{"formula": "UCuSn intermetallic", "sg": "P6₃/mmc, No. 194", "case": "+3% biaxial strain parallel to (0001), zero out-of-plane strain", "xc": "PBEsol+SOC", "net magnetic moment [μB per atom]": 0.8}
{"formula": "P-3m1 La2O3(0001) on Pnma YF3(101)", "xc": "r²SCAN+rVV10 with HSE06 band edges", "valence offset (film less substrate) [eV]": 3.79, "conduction offset (film less substrate) [eV]": -1.25}